DFT results

With r2SCAN, we obtain for TiNi$_6$Si$_4$ (P$\bar{6}$m2) a cell volume V of 129.0 Å³ and a number of formula units Z of 1.

Calculations on Heusler Co$_2$TiGa with PBEsol yield a cell volume V of 190.4 Å³, a number of formula units Z of 4 and a volume per atom of 11.90 Å³.